{"formula": "half-Heusler MnPtSn", "xc": "r2SCAN meta-GGA", "unit cell volume [Å³]": 239.3, "number of formula units Z": 4, "volume per atom [Å³]": 19.95}
{"formula": "BaBi2Te4", "sg": "Cmcm, orthorhombic", "xc": "r²SCAN+rVV10", "unit-cell volume [Å³]": 1038, "number of formula units Z": 4}
{"formula": "Ge4Pd4Pt3", "sg": "P3m1, trigonal", "xc": "r2SCAN meta-GGA", "unit-cell volume (Z = 1) [Å³]": 183.2}
{"formula": "CrS2", "sg": "R3m, rhombohedral", "xc": "r²SCAN+rVV10", "cell volume (hexagonal axes, 9 atoms) [Å³]": 145.8}
{"formula": "Al2BGaSb4", "sg": "Pm, monoclinic", "xc": "PET-OMAD-S (machine-learned potential)", "volume of the unit cell [Å³]": 205.9, "number of formula units Z": 1, "volume per atom [Å³]": 25.74}
{"formula": "Ga5O12Sc3", "sg": "Ia-3d, cubic", "xc": "r2SCAN meta-GGA", "cell volume V [Å³]": 1707, "number of atoms in the cell": 160}
{"formula": "Sr2CaNSb", "sg": "Imma", "xc": "r2SCAN meta-GGA", "unit cell volume (20 atoms) [Å³]": 527.6, "volume per atom [Å³]": 26.38}
{"formula": "Ga4Pt", "sg": "P4/mmm, tetragonal", "xc": "r2SCAN meta-GGA", "unit cell volume (Z = 1) [Å³]": 95.15}
{"formula": "Au6GeSiSr2", "sg": "Pmmn, orthorhombic", "xc": "r2SCAN meta-GGA", "cell volume V [Å³]": 449.4, "number of formula units Z": 2, "volume per atom [Å³]": 22.47}
{"formula": "Hf4AlC2Te", "sg": "P-6m2", "xc": "r2SCAN meta-GGA", "unit cell volume [Å³]": 136.4, "number of formula units Z": 1, "volume per atom [Å³]": 17.05}
{"formula": "AcAs4CsKLaLi4", "sg": "Cm, monoclinic", "xc": "GGA-PBEsol", "conventional cell volume (24 atoms) [Å³]": 627.1, "volume per atom [Å³]": 26.13}
{"formula": "O5SiW", "sg": "Pnma, orthorhombic", "xc": "r2SCAN meta-GGA", "cell volume V (28 atoms) [Å³]": 401.8}
{"formula": "AlFe6GaSi4", "sg": "I4/mmm, tetragonal", "xc": "r2SCAN meta-GGA", "unit cell volume [Å³]": 253.7, "number of atoms in the cell": 24}
{"formula": "CuLa4PdSn8", "sg": "Cm, monoclinic", "xc": "GGA-PBEsol", "cell volume V [Å³]": 728.3, "number of atoms in the cell": 28}
{"formula": "AuPt3", "sg": "Pm-3m, cubic", "xc": "GGA-PBEsol", "cell volume (4 atoms) [Å³]": 61.88}
{"formula": "ZrPt2S2Se4", "sg": "Cm", "xc": "rev-vdW-DF2", "unit cell volume (Z = 2) [Å³]": 390.0}
{"formula": "IrSiTi", "sg": "P-62m, hexagonal", "xc": "r2SCAN meta-GGA", "unit-cell volume (9 atoms) [Å³]": 130.3}
{"formula": "K2SnTe4Zn", "sg": "I-42m, tetragonal", "xc": "r²SCAN+rVV10", "volume of the conventional unit cell [Å³]": 521.0, "number of formula units Z": 2, "volume per atom [Å³]": 32.56}
{"formula": "Ga2AlSb3", "sg": "I-4m2", "xc": "GGA-PBE", "cell volume V [Å³]": 361.1, "number of atoms in the cell": 12, "volume per atom [Å³]": 30.09}
{"formula": "BrClCsH", "sg": "Ima2, orthorhombic", "xc": "r²SCAN+rVV10", "unit-cell volume [Å³]": 501.8, "number of atoms in the cell": 16, "volume per atom [Å³]": 31.36}
{"formula": "Mo2Rh", "sg": "Fd-3m, cubic", "xc": "rev-vdW-DF2", "cell volume V (24 atoms) [Å³]": 373.4}
{"formula": "Be3HgTe4", "sg": "P-43m, cubic", "xc": "r2SCAN meta-GGA", "unit cell volume [Å³]": 204.9, "number of atoms in the cell": 8}
{"formula": "AgCl2Li", "sg": "R-3m, rhombohedral", "xc": "GGA-PBEsol", "unit cell volume (hexagonal axes, 12 atoms) [Å³]": 221.7}
{"formula": "Pb3Nb2O8", "sg": "R-3m", "xc": "HSE06 hybrid DFT", "volume of the conventional unit cell (hexagonal axes, 39 atoms) [Å³]": 637.6}
{"formula": "B8I6S3Se12", "sg": "P21/m, monoclinic", "xc": "r²SCAN+rVV10", "unit cell volume [Å³]": 1667, "number of formula units Z": 2, "volume per atom [Å³]": 28.74}
{"formula": "AsC3Sb5", "sg": "P-3, trigonal", "xc": "r²SCAN+rVV10", "unit-cell volume (72 atoms) [Å³]": 1627}
{"formula": "Hf3N6Ta2Zr", "sg": "C2, monoclinic", "xc": "GGA-PBEsol", "unit-cell volume [Å³]": 267.1, "number of formula units Z": 2}
{"formula": "Cs2TeCl4Br2", "sg": "I4/mmm", "xc": "MS2", "volume of the unit cell (Z = 2) [Å³]": 617.0}
{"formula": "Cu9Ga2La3", "sg": "Immm, orthorhombic", "xc": "r2SCAN meta-GGA", "unit cell volume (28 atoms) [Å³]": 485.8}
{"formula": "MoN12WZr6", "sg": "Cm, monoclinic", "xc": "r2SCAN meta-GGA", "volume of the conventional unit cell (40 atoms) [Å³]": 499.2}
{"formula": "Janus SSeSn", "sg": "P3m1, trigonal", "xc": "MACE-MPA-0+D3(BJ) (machine-learned potential)", "conventional cell volume [Å³]": 71.98, "number of formula units Z": 1}
{"formula": "HfO5Y2", "sg": "C2/c, monoclinic", "xc": "r2SCAN meta-GGA", "volume of the conventional unit cell (32 atoms) [Å³]": 435.5}